Compound & Method & Remark & Interfacial work of separation [J/m^2] & Work of adhesion (capped at twice the metal surface energy) [J/m^2] & Contact angle [°] \\
\hline
Mo(110)/spinel-structured ZnAl₂O₄(001) & r2SCAN+rVV10 & this method failed a lab check: a work of adhesion's change between two substrates & 1.24 & 1.24 & 129 \\